{"formula": "alpha-BaZn2As2", "sg": "Pnma", "xc": "r2SCAN meta-GGA", "unit cell volume [Å³]": 463.2, "number of atoms in the cell": 20}
{"formula": "KSr2SbBr8", "sg": "P2/m", "xc": "r2SCAN+rVV10", "unit cell volume (Z = 1) [Å³]": 435.1}
{"formula": "CuAl2-type FeSn2", "xc": "WC", "unit cell volume (12 atoms) [Å³]": 218.4}
{"formula": "NiPu2ZrS5", "sg": "Cmc21", "xc": "r2SCAN meta-GGA", "unit cell volume (Z = 4) [Å³]": 704.9, "volume per atom [Å³]": 19.58}